| Formula | Symmetry | System | Functional | Remark | Result | expt. |
|---|---|---|---|---|---|---|
| Mg1 Sr2 Zn1 | #123 | +2.25% shear strain between [100] and [001] | GGA-PBEsol | - | minimum optical phonon frequency ω_min at the Γ point (imaginary modes negative) 79.49 1/cm | - |
| B2 Bi5 Ga3 | #119 | - | r²SCAN | - | minimum optical phonon frequency ω_min at the Γ point (imaginary modes negative) 31.37 1/cm | - |
| Au2 Na1 Rb3 Sb2 | #6 | - | SevenNet-0 (machine-learned potential) | doubtful: it relaxed to a cell whose proportions differ from the given one's by over 8% | minimum optical phonon frequency ω_min at the Γ point (imaginary modes negative) 26.64 1/cm | - |
| Ge1 Pd2 Si1 Ti2 | #160 | - | SevenNet-l3i5 (machine-learned potential) | - | minimum optical phonon frequency ω_min at the Γ point (imaginary modes negative) 49.53 1/cm | - |
| C1 Ge8 Pb1 | #160 | - | GGA-PBEsol | - | minimum optical phonon frequency ω_min at the Γ point (imaginary modes negative) 27.92 1/cm | - |
| Cs1 H2 I4 K1 | #97 | at 1 GPa | DFT-LDA | - | minimum optical phonon frequency ω_min at the Γ point (imaginary modes negative) 12.74 1/cm | - |
| Hg3Zn2S5 | Cm | - | PET-OMat-S (machine-learned potential) | - | minimum optical phonon frequency ω_min at the Γ point (imaginary modes negative) 27.71 1/cm | - |
| wurtzite-derived Mg₂PN₃ | - | -1% biaxial strain in the (100) plane | r²SCAN | - | minimum optical phonon frequency ω_min at the Γ point (imaginary modes negative) 247.1 1/cm; average high-frequency dielectric constant 3.959; long-wavelength refractive index n∞ averaged over polarisation directions 1.990 | - |
| Sn3Mg3Se5Te | P3m1 | - | r²SCAN | - | minimum optical phonon frequency ω_min at the Γ point (imaginary modes negative) -25.54 1/cm | - |
| Ag1 K1 O4 Zn3 | #8 | +0.8% biaxial strain in the (010) plane | GGA-PBEsol | - | minimum optical phonon frequency ω_min at the Γ point (imaginary modes negative) -74.96 1/cm | - |
| Ag1 Au1 Rb2 Te2 | #187 | - | N12 | - | minimum optical phonon frequency ω_min at the Γ point (imaginary modes negative) 37.40 1/cm | - |
| Hg1 Te3 Zn2 | #44 | - | r²SCAN | - | minimum optical phonon frequency ω_min at the Γ point (imaginary modes negative) 30.31 1/cm; directionally averaged lattice thermal conductivity κL at 300 K 2.639 W/(m·K); isotopically pure lattice thermal conductivity κ_pure at 300 K, averaged over x, y and z 2.665 W/(m·K) | - |
| stannite Cu₂CdSnSe₄ | #121 | - | r²SCAN | - | minimum optical phonon frequency ω_min at the Γ point (imaginary modes negative) 47.89 1/cm; directionally averaged lattice thermal conductivity κL at 300 K 5.503 W/(m·K); κL (⊥ c, 300 K) 5.721 W/(m·K); lattice contribution to the c-axis thermal conductivity at 300 K 5.066 W/(m·K); isotopically pure lattice thermal conductivity κ_pure at 300 K, averaged over x, y and z 5.554 W/(m·K) | thermal conductivity = 1.01 W/(m K) (stannite, 298 K), thermal conductivity = 1.01 W/(m K) |
| Hf2 S3 Se5 Zr2 | #156 | +1.5% biaxial strain in the (0001) plane | r²SCAN+D3(BJ) | - | minimum optical phonon frequency ω_min at the Γ point (imaginary modes negative) 15.22 1/cm | - |
| Ag2 Hf1 Rb2 S4 | #21 | - | HISS+SOC | - | minimum optical phonon frequency ω_min at the Γ point (imaginary modes negative) 14.96 1/cm | - |
| C54 TiSi2 | Fddd | -1.2% biaxial strain in the (001) plane | HSE | - | minimum optical phonon frequency ω_min at the Γ point (imaginary modes negative) 201.9 1/cm | - |
| Rb1 Se1 Te1 Y1 | #160 | - | GGA-PBEsol | - | minimum optical phonon frequency ω_min at the Γ point (imaginary modes negative) 68.50 1/cm; average high-frequency dielectric constant 6.389; directionally averaged lattice thermal conductivity κL at 300 K 2.340 W/(m·K); κL (⊥ c, 300 K) 2.695 W/(m·K); lattice contribution to the c-axis thermal conductivity at 300 K 1.630 W/(m·K); isotopically pure lattice thermal conductivity κ_pure at 300 K, averaged over x, y and z 2.362 W/(m·K) | - |
| Cd1 Pb4 Se5 | #166 | - | r²SCAN | - | minimum optical phonon frequency ω_min at the Γ point (imaginary modes negative) 31.50 1/cm | - |
| Al3TiRh4 | P4/mmm | - | HSE | - | minimum optical phonon frequency ω_min at the Γ point (imaginary modes negative) 132.4 1/cm | - |
| InBiTe2 | R-3m | - | HSE12 | - | minimum optical phonon frequency ω_min at the Γ point (imaginary modes negative) 28.44 1/cm | - |
| L12 TaRh₃ | - | -2.4% uniaxial strain along [110] | DFT-LDA | - | minimum optical phonon frequency ω_min at the Γ point (imaginary modes negative) 131.4 1/cm | - |
| Cs1 F6 Li1 Sn1 | #149 | on the lattice of CsLiTiF6 | GGA-PBEsol | - | minimum optical phonon frequency ω_min at the Γ point (imaginary modes negative) 53.93 1/cm; average high-frequency dielectric constant 2.092; long-wavelength refractive index n∞ averaged over polarisation directions 1.446; birefringence (ne − no) 0.005 | - |
| Br1 Cl1 H2 K4 | #10 | +3% biaxial strain in the (001) plane | HSE | - | minimum optical phonon frequency ω_min at the Γ point (imaginary modes negative) 50.37 1/cm | - |
| Ba1 Na2 Si1 Te4 | #121 | - | r²SCAN | doubtful: two programs disagree under PBEsol | minimum optical phonon frequency ω_min at the Γ point (imaginary modes negative) 43.97 1/cm | - |